{"formula": "Hf₆PdIn₂", "sg": "P6̄2m, hexagonal", "xc": "r²SCAN", "size of the In NMR quadrupolar coupling C_Q [MHz]": 319, "highest zero-field quadrupole resonance frequency of the In nuclei [MHz]": 53.2}
{"formula": "Ti₂MoMn₃", "sg": "P4/mmm, tetragonal", "xc": "r²SCAN", "size of the Mo NMR quadrupolar coupling C_Q [MHz]": 0.284, "highest zero-field quadrupole resonance frequency of the Mo nuclei [MHz]": 0.085}
{"formula": "Ba2MnZrS5", "sg": "Cmc21", "xc": "r2SCAN+rVV10", "size of the Zr NMR quadrupolar coupling C_Q [MHz]": 35.8, "highest zero-field quadrupole resonance frequency of the Zr nuclei [MHz]": 10.3}
{"formula": "Tl₃Bi₂InS₆", "sg": "C2/m, monoclinic", "xc": "r2SCAN+rVV10", "size of the In NMR quadrupolar coupling C_Q [MHz]": 45.8, "highest zero-field quadrupole resonance frequency of the In nuclei [MHz]": 7.50}
{"formula": "SrBiF₅", "sg": "Pbcm, orthorhombic", "xc": "r²SCAN", "size of the Bi NMR quadrupolar coupling C_Q [MHz]": 473, "highest zero-field quadrupole resonance frequency of the Bi nuclei [MHz]": 77.6}
{"formula": "SrZrO₃", "sg": "Imma, orthorhombic", "xc": "r²SCAN", "size of the Zr NMR quadrupolar coupling C_Q [MHz]": 8.04, "highest zero-field quadrupole resonance frequency of the Zr nuclei [MHz]": 2.29}
{"formula": "Fr₂CuBrCl₃", "sg": "I4mm, tetragonal", "xc": "r2SCAN+rVV10", "size of the Br NMR quadrupolar coupling C_Q [MHz]": 207, "highest zero-field quadrupole resonance frequency of the Br nuclei [MHz]": 103}
{"formula": "TiVCu₄Al₂", "sg": "P4/mmm, tetragonal", "xc": "r²SCAN", "size of the V NMR quadrupolar coupling C_Q [MHz]": 1.44, "highest zero-field quadrupole resonance frequency of the V nuclei [MHz]": 0.275, "electric field gradient V_zz at Cu [×10²¹ V/m²]": 1.24, "Cu quadrupolar asymmetry parameter η_Q": 0.45, "size of the Cu NMR quadrupolar coupling C_Q [MHz]": 6.61, "highest zero-field quadrupole resonance frequency of the Cu nuclei [MHz]": 3.41}
{"formula": "KLiBe2F6", "sg": "C2/c", "xc": "r²SCAN", "size of the Li NMR quadrupolar coupling C_Q [MHz]": 0.074, "highest zero-field quadrupole resonance frequency of the Li nuclei [MHz]": 0.039, "electric field gradient V_zz at Be [×10²¹ V/m²]": -0.43, "Be quadrupolar asymmetry parameter η_Q": 0.44, "size of the Be NMR quadrupolar coupling C_Q [MHz]": 0.545, "highest zero-field quadrupole resonance frequency of the Be nuclei [MHz]": 0.281}
{"formula": "Au2ZnGa2", "sg": "P63/mmc", "xc": "r²SCAN", "size of the Ga NMR quadrupolar coupling C_Q [MHz]": 7.94, "highest zero-field quadrupole resonance frequency of the Ga nuclei [MHz]": 3.97}
{"formula": "Ca₃B₂N₄", "sg": "Immm, orthorhombic", "xc": "r²SCAN", "size of the N NMR quadrupolar coupling C_Q [MHz]": 0.854, "highest zero-field quadrupole resonance frequency of the N nuclei [MHz]": 0.729}
{"formula": "blödite-type Na₂Ni(SO₄)₂·4H₂O", "xc": "r2SCAN+U", "size of the Ni NMR quadrupolar coupling C_Q [MHz]": 9.23, "highest zero-field quadrupole resonance frequency of the Ni nuclei [MHz]": 4.82, "electric field gradient V_zz at S [×10²¹ V/m²]": -1.01, "S quadrupolar asymmetry parameter η_Q": 0.40, "size of the S NMR quadrupolar coupling C_Q [MHz]": 1.69, "highest zero-field quadrupole resonance frequency of the S nuclei [MHz]": 0.865}
{"formula": "PdPtCuGa", "sg": "Pmmm", "xc": "r²SCAN", "size of the Cu NMR quadrupolar coupling C_Q [MHz]": 18.1, "highest zero-field quadrupole resonance frequency of the Cu nuclei [MHz]": 9.14, "electric field gradient V_zz at Ga [×10²¹ V/m²]": 1.91, "Ga quadrupolar asymmetry parameter η_Q": 0.17, "size of the Ga NMR quadrupolar coupling C_Q [MHz]": 7.88, "highest zero-field quadrupole resonance frequency of the Ga nuclei [MHz]": 3.96}
{"formula": "Rb₂CeInBr₆", "sg": "P2₁/c, monoclinic", "xc": "r2SCAN+U", "size of the In NMR quadrupolar coupling C_Q [MHz]": 22.0, "highest zero-field quadrupole resonance frequency of the In nuclei [MHz]": 3.46}
{"formula": "LaO", "sg": "I-43m", "xc": "r2SCAN+rVV10", "size of the O NMR quadrupolar coupling C_Q [MHz]": 1.26, "highest zero-field quadrupole resonance frequency of the O nuclei [MHz]": 0.378}
{"formula": "VMoSe2S2", "sg": "P-6m2", "xc": "r2SCAN+rVV10", "size of the S NMR quadrupolar coupling C_Q [MHz]": 8.69, "highest zero-field quadrupole resonance frequency of the S nuclei [MHz]": 4.34}
{"formula": "KLiTcBr₆", "sg": "P3̄1c, trigonal", "xc": "r2SCAN+rVV10", "size of the Li NMR quadrupolar coupling C_Q [MHz]": 0.011, "highest zero-field quadrupole resonance frequency of the Li nuclei [MHz]": 0.005, "electric field gradient V_zz at Tc [×10²¹ V/m²]": -0.081, "Tc quadrupolar asymmetry parameter η_Q": 0.17, "size of the Tc NMR quadrupolar coupling C_Q [MHz]": 0.254, "highest zero-field quadrupole resonance frequency of the Tc nuclei [MHz]": 0.042}
{"formula": "CuCrRhSe₄", "sg": "Imma, orthorhombic", "xc": "r²SCAN", "size of the Cr NMR quadrupolar coupling C_Q [MHz]": 2.20, "highest zero-field quadrupole resonance frequency of the Cr nuclei [MHz]": 1.13, "electric field gradient V_zz at Rh [×10²¹ V/m²]": 2.31, "Rh quadrupolar asymmetry parameter η_Q": 1}
{"formula": "SrMg₁₀Pd₂", "sg": "Fmmm, orthorhombic", "xc": "r²SCAN", "size of the Pd NMR quadrupolar coupling C_Q [MHz]": 131, "highest zero-field quadrupole resonance frequency of the Pd nuclei [MHz]": 38.2}
{"formula": "ScMg₂Rh₂", "sg": "Cmmm, orthorhombic", "xc": "r²SCAN", "size of the Mg NMR quadrupolar coupling C_Q [MHz]": 4.31, "highest zero-field quadrupole resonance frequency of the Mg nuclei [MHz]": 1.23, "electric field gradient V_zz at Rh [×10²¹ V/m²]": 4.96, "Rh quadrupolar asymmetry parameter η_Q": 0.31}
{"formula": "TiMnB₃", "sg": "Cmcm, orthorhombic", "xc": "r²SCAN", "size of the Mn NMR quadrupolar coupling C_Q [MHz]": 21.1, "highest zero-field quadrupole resonance frequency of the Mn nuclei [MHz]": 5.71}
{"formula": "Ti₂ReHg", "sg": "P4/mmm, tetragonal", "xc": "r²SCAN", "size of the Re NMR quadrupolar coupling C_Q [MHz]": 1193, "highest zero-field quadrupole resonance frequency of the Re nuclei [MHz]": 358}
{"formula": "Nb₃AlN", "sg": "Cmcm, orthorhombic", "xc": "r²SCAN", "size of the N NMR quadrupolar coupling C_Q [MHz]": 0.664, "highest zero-field quadrupole resonance frequency of the N nuclei [MHz]": 0.632}
{"formula": "HfPd6Zn", "sg": "P4/mmm", "xc": "r²SCAN", "size of the Zn NMR quadrupolar coupling C_Q [MHz]": 2.37, "highest zero-field quadrupole resonance frequency of the Zn nuclei [MHz]": 0.711}
{"formula": "MnSbSe₄", "sg": "C2/m, monoclinic", "xc": "r2SCAN+rVV10", "size of the Sb NMR quadrupolar coupling C_Q [MHz]": 25.0, "highest zero-field quadrupole resonance frequency of the Sb nuclei [MHz]": 7.50}
{"formula": "Au6ZnGe", "sg": "I4/mmm", "xc": "r²SCAN", "size of the Ge NMR quadrupolar coupling C_Q [MHz]": 19.1, "highest zero-field quadrupole resonance frequency of the Ge nuclei [MHz]": 3.18}
{"formula": "Zr₂TaRh₃", "sg": "Immm, orthorhombic", "xc": "r²SCAN", "size of the Ta NMR quadrupolar coupling C_Q [MHz]": 861, "highest zero-field quadrupole resonance frequency of the Ta nuclei [MHz]": 184}
{"formula": "CaScNi₂As₂", "sg": "P6₃/mmc, hexagonal", "xc": "r²SCAN", "size of the Sc NMR quadrupolar coupling C_Q [MHz]": 10.0, "highest zero-field quadrupole resonance frequency of the Sc nuclei [MHz]": 2.15, "electric field gradient V_zz at Ni [×10²¹ V/m²]": 4.27, "Ni quadrupolar asymmetry parameter η_Q": 0.00, "size of the Ni NMR quadrupolar coupling C_Q [MHz]": 16.7, "highest zero-field quadrupole resonance frequency of the Ni nuclei [MHz]": 8.37}
{"formula": "Ni₂SbTe₂", "sg": "P6₃/mmc, hexagonal", "xc": "r2SCAN+rVV10", "size of the Sb NMR quadrupolar coupling C_Q [MHz]": 231, "highest zero-field quadrupole resonance frequency of the Sb nuclei [MHz]": 69.2}
{"formula": "NbZnGaAl", "sg": "I4̄m2, tetragonal", "xc": "r²SCAN", "size of the Zn NMR quadrupolar coupling C_Q [MHz]": 6.73, "highest zero-field quadrupole resonance frequency of the Zn nuclei [MHz]": 2.02, "electric field gradient V_zz at Ga [×10²¹ V/m²]": 12.6, "Ga quadrupolar asymmetry parameter η_Q": 0.00, "size of the Ga NMR quadrupolar coupling C_Q [MHz]": 52.1, "highest zero-field quadrupole resonance frequency of the Ga nuclei [MHz]": 26.1}
{"formula": "BaSrPb", "sg": "Pnma, orthorhombic", "xc": "r²SCAN", "size of the Sr NMR quadrupolar coupling C_Q [MHz]": 12.3, "highest zero-field quadrupole resonance frequency of the Sr nuclei [MHz]": 2.05, "electric field gradient V_zz at Pb [×10²¹ V/m²]": 3.74, "Pb quadrupolar asymmetry parameter η_Q": 0.99}
{"formula": "brownmillerite Ca₂MnFeO₅", "xc": "r2SCAN+U", "size of the Mn NMR quadrupolar coupling C_Q [MHz]": 22.3, "highest zero-field quadrupole resonance frequency of the Mn nuclei [MHz]": 6.38, "electric field gradient V_zz at Fe [×10²¹ V/m²]": -8.46, "Fe quadrupolar asymmetry parameter η_Q": 0.26}